First-principles data

At the DFT (PBEsol) level, LiGaPb2O6 (P-31m, no. 162) shows a unit-cell volume of 118.4 Å³ and a number of formula units Z of 1.
At the DFT (r2SCAN) level, Hg2GeSiAs4 (I-4) shows a unit-cell volume of 395.8 Å³, a number of formula units Z of 2 and a volume per atom of 24.74 Å³.
According to DFT (r2SCAN), KPO3 (Pbcm, no. 57) has a unit-cell volume (Z = 4) of 279.6 Å³ and a volume per atom of 13.98 Å³.
At the r2SCAN+rVV10 level, Ba2ZnThTe5 (Cmc21) shows a unit-cell volume of 1293 Å³ and a number of atoms in the cell of 36.